Computed values

Calculations on conduction electrons in titanium oxide sulfate (TiO(SO4)) (space group C2/c) with r2SCAN with spin–orbit coupling yield a S at carrier concentration 1e+18 cm⁻³ and T = 300 K of -746 μV K⁻¹, a S at carrier concentration 1e+19 cm⁻³ and T = 300 K of -548 μV K⁻¹, a S at carrier concentration 1e+20 cm⁻³ and T = 300 K of -350 μV K⁻¹ and a S at carrier concentration 1e+21 cm⁻³ and T = 300 K of -152 μV K⁻¹.
With r²SCAN, we obtain for the (010) face of CoScSi2Ti (space group C2/m) (5.8 Å thick film) a surface energy σ of 2.33 J m-2.
With r²SCAN, we obtain for CaNi2Si3 (space group Cmcm) a mean ε2 over 800–2500 nm (interband only, no Drude term) of 39.
Calculations on In8CAs7HS31 (space group P1) with HSE06 yield a calculated bandgap energy of 2.43 eV.
With PET-OMAD-S (machine-learned potential), we obtain for Ba6Ca3Mg2Sr (space group Imm2) a B0 of 12 GPa.
With r²SCAN, we obtain for Mn2U (space group Fd-3m) a perceptual lightness L* of 82, an a* of 2, a CIELAB b* of 2 and a chroma C* of 3.
With r2SCAN+U+rVV10, we obtain for Br6FeIr (space group P-31c) (remark: without LO-TO splitting) a highest phonon wavenumber at q = 0 (without LO–TO splitting) of 238 cm⁻¹.
Calculations on GeMnYb (space group P-62m) with r²SCAN yield a DOS at EF of 1.06 per eV per atom.